W4S7Te (P3m1) was studied in r²SCAN+D3(BJ), where its conventional cell volume equals 225.2 Å³ and its number of atoms in the cell equals 12.
Within r²SCAN, MgZr2N3 (P-3m1) is found to have a unit cell volume (6 atoms) of 69.78 Å³ and a volume per atom of 11.63 Å³.
fluorite-type magnesium difluoride was studied in r²SCAN, where its cell volume equals 119.3 Å³ and its number of atoms in the cell equals 12.
Within r²SCAN+U, CrPaZrO6 (P-31c) is found to have a volume of the unit cell (Z = 2) of 223.9 Å³ and a volume per atom of 12.44 Å³.
RbH (rubidium hydride) (P63/mmc) was studied in SevenNet-l3i5 (machine-learned potential), where its unit-cell volume equals 108.5 Å³, its number of atoms in the cell equals 4 and its volume per atom equals 27.12 Å³.
Within PET-OMAD-S+D3(BJ) (machine-learned potential), Cu2ZnSnS3Se (P1) is found to have a volume of the conventional unit cell of 156.1 Å³ and a number of formula units Z of 1.
Pb3ZnSTeSe2 (Amm2) was studied in HSE06 (remark: doubtful: it relaxed to a cell whose proportions differ from the given one's by over 8%), where its volume of the conventional unit cell equals 482.8 Å³ and its number of atoms in the cell equals 16.
Within r²SCAN, AsAlNSb (P3m1) is found to have a unit cell volume (4 atoms) of 83.26 Å³.
BaAl2S4 (barium aluminum sulfide) (Cccm) was studied in r²SCAN, where its volume of the unit cell equals 722.7 Å³ and its number of atoms in the cell equals 28.
Tm3RhO6 (R-3) was studied in r²SCAN, where its conventional cell volume (hexagonal axes) equals 783.0 Å³ and its number of formula units Z equals 6.
tetragonal zirconium oxide sulfide (P4/nmm) was studied in PBEsol+U, where its unit-cell volume (Z = 2) equals 80.61 Å³ and its volume per atom equals 13.43 Å³.
orthorhombic iron monoselenide (Cmme) was studied in rVV10, where its conventional cell volume (Z = 4) equals 155.1 Å³ and its volume per atom equals 19.39 Å³.
olivine-type NaLuSiO4 was studied in r²SCAN, where its unit cell volume equals 353.6 Å³ and its number of formula units Z equals 4.
Within r²SCAN+U+rVV10, MnHPO4·H2O (Ama2) is found to have a unit cell volume (40 atoms) of 386.4 Å³ and a volume per atom of 9.660 Å³.
Fe5GaGe2 (I4/mmm) was studied in LDA, where its cell volume equals 173.8 Å³ and its number of formula units Z equals 2.
ZnInAlSeTe3 (P1) was studied in LDA, where its conventional cell volume (7 atoms) equals 199.6 Å³ and its volume per atom equals 28.51 Å³.